r2SCAN+U run on triclinic SrV6O15 (space group P1) finished: formation energy = -2.51 eV/atom
r2SCAN+rVV10 run on rhombohedral RbBr2Cl (space group R3m) finished: formation energy = -1.15 eV/atom
DFT (r2SCAN) run on hexagonal Y3NiIn3Sn2 (space group P-62m) finished: formation energy = -0.64 eV/atom
DFT (r2SCAN) run on rhombohedral K3PdIn3O8 (space group R-3m) finished: formation energy = -1.60 eV/atom
DFT (r2SCAN) run on orthorhombic Y2TiO5 (space group Pnma) finished: formation energy = -3.74 eV/atom
DFT (r2SCAN) run on BaCa2Ga2Al3 (space group P63/mmc) finished: formation energy = -0.47 eV/atom
MS2 run on tetragonal CaAuZn2Ge (space group I4mm) (remark: doubtful: it includes the strain energy of another functional's geometry) finished: formation energy = -0.45 eV/atom
PET-OMat-S+D3(BJ) (machine-learned potential) run on monoclinic GaAl3InBAs6 (space group Cm) finished: formation energy = -0.16 eV/atom
DFT (r2SCAN) run on Na2SrMg(PO4)2 (space group P21/c) finished: formation energy = -2.81 eV/atom
hybrid DFT (HSE06) run on hexagonal Y3PdAl3Ge2 (space group P-62m) (remark: doubtful: it includes the strain energy of another functional's geometry) finished: formation energy = -0.94 eV/atom
vdW-DF-cx run on cubic calcium fluorotitanate (space group Fm-3m) finished: formation energy = -3.77 eV/atom
r2SCAN+rVV10 run on Mo3Te2Se4 (space group P3m1) finished: formation energy = -0.57 eV/atom
DFT (r2SCAN) run on Mo4Rh5Zn (space group P4/mmm) finished: formation energy = -0.24 eV/atom
hybrid DFT (HSE06) run on orthorhombic Bi12Ga11BO48 (space group Cmmm) finished: formation energy = -1.11 eV/atom
r2SCAN+rVV10 run on KNbSe2 (space group P63/mmc) finished: formation energy = -1.20 eV/atom
DFT-LDA run on Sc3BN4 (space group P-6m2) (remark: doubtful: it includes the strain energy of another functional's geometry) finished: formation energy = -1.26 eV/atom
r2SCAN+U run on rhombohedral NaVO2 (space group R-3m) finished: formation energy = -2.35 eV/atom
MACE-MPA-0 (machine-learned potential) run on Sc6GaN7 (space group Immm) finished: formation energy = -1.66 eV/atom
DFT (r2SCAN) run on LiPb2RhO6 (space group P21/c) finished: formation energy = -1.20 eV/atom
r2SCAN+U run on cubic iron trifluoride (space group P4332) finished: formation energy = -2.55 eV/atom [measured: FeF3 (D0_12, R-3c): formation enthalpy = -1041.8 kJ/mol (298 K)]
DFT (r2SCAN) run on trigonal NaScMo2O8 (space group P-3m1) finished: formation energy = -2.53 eV/atom
hybrid DFT (HSE06) run on hexagonal Ni2SnCuIn2 (space group P-6m2) finished: formation energy = 0.35 eV/atom
PET-OMat-S (machine-learned potential) run on monoclinic Y2SiC2N6 (space group C2/m) finished: formation energy = -0.72 eV/atom
MACE-MPA-0 (machine-learned potential) run on tetragonal LaFePdSb2 (space group P4/nmm) finished: formation energy = -0.65 eV/atom